Simulation summary

Formula & Space group & System & Functional & Result \\
\hline
C28H36O2S4Si2 & P-1 & - & r²SCAN+rVV10 shifted to the HSE06 gap & computed absorption threshold measured from the band-gap energy 0.00 eV; photon energy at which the direct absorption coefficient reaches 10 μm⁻¹ 0.68 eV; direct-transition absorption coefficient α(589 nm) 2.5 per μm; ideal solar cell efficiency for a 0.5 μm thick absorber with direct absorption only 21.7 % \\
hexagonal YSi2 (10-11) on an AgTcO4 (001) substrate & - & - & r²SCAN+rVV10 & closest atomic contact across the interface 1.65 Å; interfacial dipole -1.51 eV \\
Y2SeS2 & Immm & hole carriers & HSE06 + SOC & thermoelectric power at 900 K and a carrier density of 1e+18 cm⁻³ 727 μV K⁻¹; thermoelectric power at 900 K and a carrier density of 1e+19 cm⁻³ 529 μV K⁻¹; thermoelectric power at 900 K and a carrier density of 1e+20 cm⁻³ 334 μV K⁻¹; thermoelectric power at 900 K and a carrier density of 1e+21 cm⁻³ 159 μV K⁻¹ \\
Na3Hg2 & P42/mnm & - & r2SCAN & average Bader volume of Na 11.7 Å³; average Bader volume of Hg 50.1 Å³ \\
BaGeO2S & Cmcm & - & r2SCAN & density 4.51 g/cm³ \\
ThMo2Si2C & P4/mmm & - & r2SCAN & C_abs/V of a small sphere in water (400–700 nm) 13 μm²/μm³; C_abs/V of a small sphere in water (700–1350 nm) 4.5 μm²/μm³ \\
Bi2S3 (100) deposited on tetragonal BaTiO3 (110) & - & - & r²SCAN+rVV10 with HSE06 band edges & Ev(film) - Ev(substrate) 0.990 eV \\
NaLaGa4 & P-6m2 & - & r2SCAN & avg. Bader charge (Na) 0.80 e; avg. Bader charge (La) 1.35 e; avg. Bader charge (Ga) -0.54 e \\